Calculated properties

Formula  Space group  Functional  Unscreened Drude plasma frequency ħω_p [eV]  Unscreened plasma energy (minimum over polarisation directions) [eV]  Lowest plasmon frequency [eV]  LSPR quality factor −ε′/ε″ (λ = 633 nm)  Fraction of incident sunlight absorbed by an opaque specimen [%]  Luminous transmittance of a 10 nm thick film [%]
tetragonal InZn4Ag3Ca2  #115  r2SCAN  5.71  3.99  10.31  2.3  20  40